formula	space group	system	method	result
La₄Fe₆O₁₅	Cm, #8	-	DFT-HSE06	volume 13.7 Å³ per atom
MgAuCu₂	I4/mmm, #139	-	DFT-PBEsol	volume 14.2 Å³ per atom
I4/mmm BaO2(001) on R-3m Ba3As2O8(01-12)	-	-	r²SCAN+rVV10 with HSE06 band edges	valence offset (film less substrate) 1.68 eV; conduction offset (film less substrate) -0.73 eV
VMn₃P₄	Pm, #6	-	r²SCAN+DMFT at 600 K with a fixed double counting	magnetic ions' share of the states at the poorer edge of the gap by DMFT, taken as 0 if there is no gap or a wide band sets it 0.00 %
TiV₂CN₂	P3̄m1, #164	-	HSEsol	theoretical band gap 0.00 eV
Y₃ZnIn₂	P3̄m1, #164	-	DFT-r2SCAN	elastic constant (C11) 122 GPa; elastic constant (C12) 42.1 GPa; elastic constant (C13) 28.5 GPa; elastic constant (C33) 134 GPa; elastic constant (C44) 28.0 GPa; elastic constant (C14) -18.7 GPa
FeCo₃ (112̄0) surface	R3̄m, #166	thickness t = 7.4 Å	DFT-PBEsol	largest spin moment on one atom 2.923 μB
GaSnAsO₆	P3̄1c, #163	at 600 kelvin	DFT-r2SCAN	median free path (heat carriers) 39 nm; median speed (heat carriers) 3.9 km/s; median lifetime (heat carriers) 9.0 ps